At the r2SCAN meta-GGA level, Zr6RhCu5 (space group No. 65) shows a PDOS(EF) of zirconium 4d orbitals per eV per atom of Zr of 1.09, a PDOS(EF) of rhodium 4d orbitals per eV per atom of Rh of 0.31 and a PDOS(EF) of copper 3d orbitals per eV per atom of Cu of 0.17.
According to r2SCAN meta-GGA, Ba2SrMg (space group No. 123) has a wavelength at the reflectance minimum of 510 nm and a reflectance R(λ_dip) of 43 %.
At the r2SCAN meta-GGA level, Sr2Ge3Al5 (space group No. 115) shows a phonon-induced electrical resistivity parallel to the basal plane at 300 K of 26.05 μΩ-cm, a c-axis electron-phonon resistivity at 300 K of 202.2 μΩ-cm, a λ of 0.779 and an electronic mean free path ℓ at 300 K of 4.516 nm.
At the r2SCAN+rVV10 level, Lu2SeS2 (space group No. 71) shows an effective mass of electrons along the crystallographic a axis of 0.20 m₀, an effective mass of electrons along the crystallographic c axis of 0.53 m₀ and a conduction-band effective mass along b of 1.2 m₀.
According to HSE06 hybrid DFT, indium on the aluminum site in amorphous O-Zr-Al (18.2 at.% Zr and 18.2 at.% Al, balance O) (mean over sites) (remark: this method missed its lab check; a learned potential made the glass; only 3 of 6 sites gave a value) has a vertical defect level above Ev, charge state +1 to 0 of 2.27 eV, an E_CBM − ε_vert(+1→0) of 3.21 eV, a vertical defect level above Ev, charge state -1 to -2 of 5.14 eV and an E_CBM − ε_vert(-1→-2) of 0.09 eV.
At the DFT (PBEsol) level, ZrCd2Sb (space group No. 119) shows a volume per atom of 21.3 Å3/atom.
According to PET-OMAD-S (machine-learned potential), WO3 (space group P4/nmm) (-3.6% biaxial strain in the (100) plane) (remark: doubtful: the cell's symmetry or starting geometry may have kept it from a lower structure) has a highest zone-center phonon frequency of the computed cell of 1043 cm⁻¹, a strain energy per atom of 38.20 meV/atom and an avg. in-plane stress (+ = tension) of -7.706 GPa.
At the r2SCAN meta-GGA level, Nd6Si4S17 (space group No. 2) (remark: 4f levels left out) shows an energy above the convex hull of 9 meV/atom and a ρ of 4.00 g/cm^3. Measurements on it find a density of 4.104 g/cm³ (triclinic, calculated from X-ray cell).
At the r2SCAN meta-GGA level, Ni9IrGe2 (space group No. 123) shows a N(EF) with SOC of 0.90 per eV per atom.
According to r2SCAN meta-GGA, Ba8PdAu2In (space group No. 10) has an enthalpy of formation of -0.44 eV per atom.
At the HSE06 hybrid DFT level, LaCuNb2O7Br (space group No. 123) shows a calculated energy gap of 1.82 eV.
At the r2SCAN+rVV10 level, PbRuCl6 (space group C2/m) shows a band center ε_3p − E_VBM of occupied Cl states of -2.76 eV.
At the r2SCAN+SOC level, Re4Si7 (space group No. 8) (remark: The undoped crystal's own electrons and holes change the coefficient by 10 μV/K or more up to 10¹⁹ per cm³ at 300 K, up to 10²⁰ at 600 K and up to 10²⁰ at 900 K, and the second set's often at heavier doping and lower temperature too. Those values, of which some even have their sign reversed, hang on the overlap, and on giving electrons and holes the same relaxation time. HSE06 gives these bands a gap of 0.25 eV) shows an undoped Seebeck coefficient along the third-best conducting direction at 300 K of -190 μV K⁻¹, an undoped Seebeck coefficient along the third-best conducting direction at 600 K of -223 μV K⁻¹ and an undoped Seebeck coefficient along the third-best conducting direction at 900 K of -239 μV K⁻¹.
According to r2SCAN meta-GGA, Mn4Rh3Pt (space group No. 166) has a N(EF) with SOC of 0.32 per eV per atom and an atomization energy per atom with SOC of 4.74 eV per atom.
At the r2SCAN meta-GGA level, thorium oxide selenide (ThOSe) (space group No. 129) shows a shear modulus of 63.8 GPa, a Young's modulus E of 163 GPa, a lateral contraction ratio ν of 0.28, a ρ of 9.42 g/cm^3, an inverse volume compressibility of 122 GPa and a universal anisotropy factor AU of 0.38. When ThOSe (P4/nmm) is measured, the density is 9.61 g/cm³ (PbFCl type, directly measured density).
According to r2SCAN+rVV10, C13H12ClNO3S (space group P-1) has a calculated direct band gap of 3.40 eV.
At the r2SCAN meta-GGA level, Gd2TiO5 (space group No. 62) (at 300 K) shows a lattice thermal conductivity of 2.2 W/(m K), an isotopically pure lattice thermal conductivity of 2.3 W/(m K), a lattice thermal conductivity at a grain size of 100 nm of 1.8 W/(m K), a lattice contribution to the thermal diffusivity of 0.91 mm²/s, a ρc_v of 2.46 MJ/(m³ K) and an anharmonic phonon linewidth as a percentage of phonon frequency (weighted by heat capacity) of 4.6.
According to r2SCAN meta-GGA, BaSrIr2 (space group No. 38) (remark: metallic, and in good metals electrons carry most of the heat) has a bulk/shear modulus ratio of 2.59, a vl of 3.16 km s⁻¹, a transverse acoustic velocity of 1.60 km s⁻¹, an average sound velocity of 1.79 km s⁻¹, a Debye temp. of 173 K and a minimum lattice thermal conductivity of 0.37 W/(m K).
According to PET-OMat-S (machine-learned potential), NiTaNb2W4 (space group No. 12) has an enthalpy of formation of 0.06 eV per atom.
At the DFT (PBEsol) level, Mg3SSe2 (space group No. 156) shows an ε(0) of 7.2.
At the HSE06+D3 level, molybdenum(IV) sulfide (MoS2) (space group No. 187) (-1.5% biaxial strain in the (0001) plane) shows a calculated energy gap of 1.74 eV.
According to r2SCAN with HSE06 band edges, a Fe3Ir gate on a-SiO2 (remark: a learned potential made the glass; doubtful) has a hole injection barrier of 4.876 eV.
At the r2SCAN meta-GGA level, K2Pd3S4 (space group Fddd) shows an elastic constant C11 of 58.1 GPa, an elastic constant C12 of 39.2 GPa, an elastic constant C13 of 15.5 GPa, an elastic constant C22 of 55.2 GPa, an elastic constant C23 of 12.7 GPa and an elastic constant C33 of 31.1 GPa.
According to HSE06 hybrid DFT, Zn2GeSiN4 (space group No. 4) has a calculated direct band gap of 4.13 eV and a calculated Eg^SOC of 4.13 eV.
At the r2SCAN meta-GGA level, SrBr2·2H2O (space group C2/c) shows an enthalpy of formation of -1.53 eV per atom. In the lab, SrBr2(H2O)2 (phase not stated) shows a formation enthalpy of -1330 kJ/mol (single crystal).
At the r2SCAN meta-GGA level, the (010) face of AgCuNi2F8 (space group No. 65) (F-terminated, with F and AgCuNi2F4 beneath) shows a half the trace of the surface stress tensor (tensile positive) of 1.3 N/m.
At the r2SCAN+U level, Cu2FeAsO6 (space group No. 1) shows an average spin moment ms per Fe site including the moments it induces of 5 Bohr magnetons.
According to HSE06 hybrid DFT, CaYPdGa (space group No. 216) has a calculated energy gap of 0.00 eV.
At the r2SCAN+U level, mercury(I) tungstate (Hg2WO4) (space group No. 15) shows a ρ of 9.40 g/cm^3 and a formation energy with respect to competing phases of -28 meV/atom.
At the HSE06 hybrid DFT level, BaBiO2(NO3) (space group No. 8) shows a calculated energy gap of 3.25 eV.
According to r2SCAN meta-GGA, AgCuF6 (space group No. 148) (at 300 K) has a κL along a in a single 100 nm grain of 5.7 W/(m K), an intragranular κ_lat along the b axis (grain size 100 nm) of 5.7 W/(m K) and a lattice contribution to the thermal conductivity along c within one grain of size 100 nm of 8.3 W/(m K).
At the r2SCAN+U shifted to the HSE06 gap level, CaCo(AsO4)(OH) (space group No. 19) shows a direct absorption edge (α = 1 μm⁻¹) of 4.75 eV, a calculated excess of the optical onset over the energy gap of 0.74 eV, a direct absorption edge (α = 10 μm⁻¹) of 5.80 eV, a 589 nm absorption coefficient due to k-conserving transitions of 0.00 per μm and a maximum theoretical PV efficiency for a 0.5-micrometer-thick absorber (direct absorption only) of 0.0 %.